DFT results

Formula, Space group, Method, Result
Cu3V2O9(O2), C2/m, DFT (r2SCAN), "electrons per atom (filled shells, Cu 3d) 9.0; band centre from the valence band top (filled shells, Cu 3d) -3.12 eV; electrons per atom (filled shells, V 3d) 2.9; band centre from the valence band top (filled shells, V 3d) -3.97 eV; electrons per atom (filled shells, O 2p) 4.6; band centre from the valence band top (filled shells, O 2p) -3.71 eV"
YScAuIn, F-43m, DFT (r2SCAN), "electrons per atom (filled shells, In 5s) 1.3; band centre from the Fermi level (filled shells, In 5s) -5.96 eV; electrons per atom (filled shells, In 5p) 2.8; band centre from the Fermi level (filled shells, In 5p) -2.13 eV"